First-principles data

formula & symmetry & method & result \\
\hline
AgSbSe$_{2}$ (silver antimony selenide) & R$\bar{3}$m & DFT (r2SCAN) & conventional cell volume (hexagonal axes) 285.7 Å³; number of formula units Z 3 \\
NbTaV & Imma & MACE-MPA-0 (machine-learned potential) & unit-cell volume (12 atoms) 205.4 Å³ \\
IrSbTe & P2$_{1}$3 & r²SCAN+rVV10 & volume of the unit cell 265.1 Å³; number of formula units Z 4 \\
InTeS$_{2}$ & R$\bar{3}$m & DFT (r2SCAN) & cell volume V (hexagonal axes) 306.7 Å³; number of atoms in the cell 12; volume per atom 25.56 Å³ \\
LaPdGa$_{2}$Si & I4mm & PET-MAD-S 1.6 (machine-learned potential) & cell volume V 192.8 Å³; number of atoms in the cell 10 \\
Ca$_{2}$WO$_{4}$ & I4/mmm & DFT (PBEsol) & volume of the unit cell (Z = 2) 181.3 Å³ \\
Ca$_{4}$Zr$_{3}$O$_{10}$ & I4/mmm & hybrid DFT (HSE06) & unit cell volume 477.1 Å³; number of formula units Z 2; volume per atom 14.03 Å³ \\
GaNbO$_{4}$ (gallium niobate) & Cm & r²SCAN+U & conventional cell volume 304.3 Å³; number of formula units Z 4; volume per atom 12.68 Å³ \\